intermetallic BaRhInSn2 (I4mm) | r2SCAN | total spin moment 0.00 μB/formula unit
titanium rhodium hydride (TiRh3H) (Pm-3m) | r2SCAN | net magnetisation per formula unit 0.00 μ_B